With SCAN, we obtain for L12 Pt3Ti [Pm-3m] (keeping the HfPt3 lattice) a DOS near EF (about ±0.2 eV) of 0.395 states/eV per atom and a mean magnitude of the group velocity on the Fermi surface of 2.676 10⁵ m/s.
With r2SCAN, we obtain for HfTiIr2Cu2Ga2 [P-4m2] (remark: metallic, and in good metals electrons carry most of the heat) a Pugh's ductility index (B/G) of 5.26, a longitudinal sound velocity of 4.38 km s⁻¹, a transverse sound velocity of 1.70 km s⁻¹, an average speed of sound of 1.93 km s⁻¹, a Debye temperature (ΘD) of 235 K and an amorphous limit of the lattice thermal conductivity of 0.72 W m⁻¹ K⁻¹.
With r²SCAN+rVV10 with HSE06 band edges, we obtain for a Ti5Te4(110)/tin monosulfide (100) stack (remark: this method failed a lab check: a barrier's change between two metals on one substrate) a p-type SBH of 1.10 eV.
With r2SCAN, we obtain for Cu3Si [Pmmm] a bulk elastic modulus of 157 GPa.
Calculations on a Mo3Se3Tl(10-10) slab [P6_3/m] (Se-terminated, with Tl beneath) with r2SCAN yield an average surface stress (fxx + fyy)/2 (positive in tension) of 0.2 N/m.
With r²SCAN+rVV10, we obtain for Br6RuTl [C2/m] a hole effective mass mh* at 2° from [001] of 3.4 m0, a b-axis hole mass mh,b of 4.8 m0 and a hole effective mass at 2° from the normal to the bc plane of 13 m0.
Calculations on Cs4F7Pu [C2/m] with r²SCAN+U yield a 5p-projected electron count per Cs site in the occupied bands of 5.9, a VBM-referenced center of mass of the occupied Cs 5p partial DOS of -8.75 eV, a 6d-projected electron count per Pu site in the occupied bands of 1.0, a VBM-referenced center of mass of the occupied Pu 6d partial DOS of -5.84 eV, a 5f-projected electron count per Pu site in the occupied bands of 5.2 and a VBM-referenced center of mass of the occupied Pu 5f partial DOS of -0.40 eV.
With optB88-vdW, we obtain for SrCaIr2O6 [C2/m] a DOS near EF (about ±0.4 eV) of 0.525 states/eV per atom, a spin polarization near the Fermi level of -0.92 % and a largest on-site spin moment of 0.125 μ_B.
Calculations on Al2BaZn2 [I4/mmm] with r2SCAN yield an imaginary part of the interband dielectric function at 3 eV of 14 and an imaginary part of the interband dielectric function at 5 eV of 5.5.
With r2SCAN, we obtain for CGa2Ru2Y [P4/mmm] a reflectance at 450 nm of 42 %, a reflectance at 550 nm of 47 %, a reflectance at 633 nm of 53 % and a reflectance at 650 nm of 54 %.
With r²SCAN+rVV10, we obtain for GeVTe6 [C2/m] an electron effective mass along b of 0.33 m0, an electron m* at 13° relative to the c axis of 0.38 m0 and an effective electron mass at 13° to the a* axis of 1.5 m0.
With HSE06 + SOC, we obtain for CB electrons in AsSe2 [C2/m] a S (300 K, doping 1e+18 cm⁻³) of -400 uV/K, a S (300 K, doping 1e+19 cm⁻³) of -210 uV/K, a S (300 K, doping 1e+20 cm⁻³) of -70 uV/K and a S (300 K, doping 1e+21 cm⁻³) of -36 uV/K.
Calculations on Mg2O4Si [P-3m1] (at a temperature of 600 K) with r2SCAN yield a κ-weighted median phonon group velocity for transport along the least conductive direction of 2.5 km s⁻¹ and a median phonon lifetime (heat-carrying modes, minimum-κ direction) of 1.4 ps.
With r2SCAN, we obtain for BaSrZrSnO6 [F-43m] a formation energy relative to the convex hull of 20 meV per atom, a cohesive energy per atom of 6.02 eV/atom, a D_calc of 6.24 g/cm³ and a spin-orbit-corrected formation energy per atom of -3.031 eV/atom.
Calculations on CHfMn2Si [Cmcm] with r2SCAN yield a N(EF) including spin-orbit coupling of 0.50 per eV per atom and a SOC-corrected cohesive energy of 5.39 eV/atom.
Calculations on Ca3FeO12ScSi3 [Ia-3] with r²SCAN+U yield a bulk elastic modulus of 149 GPa.
Calculations on a germanium-site vacancy (VGe) in stannite Ag2CdGeSe4 [I-42m] (under the most favorable growth conditions for the defect) with r²SCAN+rVV10 with HSE06 band edges yield a defect formation energy at mid-gap of 2.37 eV.
With r2SCAN, we obtain for CaRuO4 [Pbcn] a conduction-band density-of-states effective mass of 8.5 m0, an effective density of states at the conduction band edge at 300 K of 6.2e+20 per cm³, an E(next same-spin CB) − E(lowest CB) of 0.00 eV, a valence-band hole effective mass of 4.8 m0, a DOS effective mass m*_DOS (holes) of 6.5 m0 and a hole effective density of states (Nv) at 300 K of 4.2e+20 per cm³.
Calculations on Mg3Hg2Se3Te2 [Cm] with r2SCAN (remark: without LO-TO splitting) yield a highest phonon wavenumber at q = 0 (without LO–TO splitting) of 295 cm-1.
Calculations on As3Be2Ge2P [C2] with r²SCAN+rVV10 yield a D_calc of 4.58 g/cm³, a ΔE vs. competing phases of 3 meV per atom and a cohesive energy per atom of 3.84 eV/atom.
With r²SCAN+rVV10 shifted to the HSE06 gap, we obtain for C22H24N2O6S [P1] a n (λ = 589 nm, E at 34° to a) of 1.58, a refractive index n at 50° from [010] (λ = 589 nm) of 1.83 and a refractive index n at 41° from [010] (λ = 589 nm) of 1.87.
With r2SCAN, we obtain for BiCs2PSr2 [P4mm] (remark: doubtful) a directionally averaged hole effective mass (harmonic mean) of 0.926 m0.
Calculations on antisite tin on the arsenic sublattice (SnAs) in chalcopyrite As2BeSn (under the most favorable growth conditions for the defect) with r²SCAN with HSE06 band edges yield a formation energy E_f of the defect with charge +2 for a Fermi level at the top of the valence band of 2.09 eV, a formation energy E_f of the defect with charge +1 for a Fermi level at the top of the valence band of 1.25 eV, a formation energy E_f of the defect with charge 0 for a Fermi level at the top of the valence band of 1.31 eV and a formation energy E_f of the defect with charge -1 for a Fermi level at the top of the valence band of 1.82 eV.
With r2SCAN, we obtain for a nitrogen interstitial (N_i) in MnScSi2 [Pbam] a binding energy for single-N insertion of 0.95 eV, an effective volume of one added nitrogen atom of 3.3 Å³ and a change in total magnetization of the cell upon insertion of one N atom of 0.81 μ_B.